First-principles data

1. CaO2 (Immm): DFT (r2SCAN) unit-cell volume 76.20 Å³, number of atoms in the cell 6
2. AgI (Fm-3m): PET-OMAD-S (machine-learned potential) unit-cell volume (8 atoms) 214.6 Å³
3. MgZn2Sb3 (P21/c): DFT (r2SCAN) unit-cell volume (Z = 4) 642.2 Å³
4. Y8CoAu2 (C2/m): PET-OMat-S (machine-learned potential) unit-cell volume 582.4 Å³, number of atoms in the cell 22